DFT results

HSE06 hybrid DFT predicts that trigonal BaMnO2 (P3_121) (remark: other calculations of this phase find no net moment) has a net moment of 5.0 μB/formula unit. DFT (PBE) gives orthorhombic TiTaO4 (Cmmm) a magnetic moment per formula unit of 0.75 μB. r2SCAN+rVV10 predicts that tetragonal Li2ZnGe5 (I-42d) has a magnetic moment of 0.00 μB per formula unit. r2SCAN+rVV10 predicts that LiGdHg14Be4Se20 (P1) (remark: the magnetic order is undecided) has a net moment of 7.00 μB/formula unit. r2SCAN meta-GGA gives cubic RaPt2 (Fd-3m) a magnetic moment per formula unit of 0.00 μB. r2SCAN+rVV10 predicts that monoclinic Rb3Ta2AsS11 (Cc) has a magnetic moment of 0.00 μB/formula unit. r2SCAN+rVV10 predicts that orthorhombic SbAsSe3 (Pnma) has a magnetic moment of 0.00 μB/formula unit. r2SCAN meta-GGA predicts that Fe9Al3O2 (P-3m1) (remark: another spin order may be lower) has a net magnetic moment of 20.59 μB per formula unit. r2SCAN meta-GGA predicts that BaNbTcO7 (R-3) has a net moment of 0.00 μB per formula unit. r2SCAN meta-GGA gives orthorhombic RbAgO2 (Pmmm) a net moment per formula unit of 0.00 μB. r2SCAN meta-GGA predicts that monoclinic MnIr5 (P2/m) (remark: other calculations of this phase find no net moment) has a magnetic moment per formula unit of 2.96 μB. DFT-LDA predicts that hexagonal vanadium carbide (VC) (P6_3/mmc) (remark: doubtful) has a net moment of 0.00 μB per formula unit.